Computed values

| compound | space group | case | method | remark | result |
|---|---|---|---|---|---|
| rhombohedral AsCePSr | R3m | - | HSE06 | - | calculated least direct gap 1.42 eV; calculated band gap with spin-orbit coupling 1.05 eV |
| tetragonal ordered Ge0.25Si0.75 | P-4m2 | neutral vacant Ge site, Ge-rich | r2SCAN | - | unrelaxed formation energy 4.28 eV; change of net moment 0.0 μB |
| orthorhombic LaOS | Cmce | vacant La site, in the growth regime where the defect forms most readily | r²SCAN with HSE06 band edges | further charges may be stable | formation energy with Fermi level in mid gap 0.97 eV |
| rhombohedral Hf4O24P6Sr | R-3 | T/K = 300 | r2SCAN | - | frequency below which heat is carried (50%) 51 cm-1 |
| Cs3Bi2ScS6 | C2/m | - | r²SCAN+rVV10 | - | mean Bader basin volume (Cs) 34.9 Å³; mean Bader basin volume (Bi) 22.3 Å³; mean Bader basin volume (Sc) 10.7 Å³; mean Bader basin volume (S) 30.5 Å³ |
| BiSbS3 | Pnma | S migration by the vacancy mechanism, charge: -2, path: the easiest | r²SCAN+rVV10 on a learned potential's paths | - | migration barrier 0.55 eV |
| tetragonal S2Si | - | Nb incorporated on the Si sublattice | the study of a defect (r²SCAN, against HSE06's band edges) | - | defect's formation energy in mid-gap, under the growth that favours it 1.70 eV |
| trigonal Br6NaPbY | P-31c | - | HSE06 | - | calculated least direct gap 4.41 eV; calculated band gap with spin-orbit coupling 3.42 eV; calculated least direct gap with spin-orbit coupling 3.51 eV |
| triclinic BaCaO6SrW | P-1 | - | r2SCAN | - | electronic permittivity 4.08; ionic permittivity 20.2; refractive index 2.02; birefringence 0.010; reflectance below the gap 0.114; electronic polarisability 17.4 Å³ per formula unit |
| monoclinic Cu2RuZn8 | C2/m | 99Ru nuclear gamma resonance (NGR) spectrum | r2SCAN | - | isomer shift against Ru metal (Ru) -0.60 mm/s; quadrupole coupling (Ru) 0.48 mm/s; field gradient Vzz (Ru) 6.13 ×10²¹ V/m²; field gradient's asymmetry (Ru) 0.55 |
| orthorhombic BiLa4NSe2 | Cmcm | - | r²SCAN+rVV10 | - | electrons per atom (filled shells, Bi 6p) 3.8; band centre from the Fermi level (filled shells, Bi 6p) -2.14 eV; electrons per atom (filled shells, N 2p) 3.8; band centre from the Fermi level (filled shells, N 2p) -2.96 eV; electrons per atom (filled shells, Se 4p) 4.5; band centre from the Fermi level (filled shells, Se 4p) -4.36 eV |
| amorphous Ge–As–Te (20 at.% Ge, 13 at.% As and 67 at.% Te) | - | - | r²SCAN+rVV10 | a learned potential made the glass | density 5.369 g/cm³; Young's modulus 20.306 GPa; mean coordination 2.597; mean bond length 2.661 Å; formation energy 0.075 eV/atom |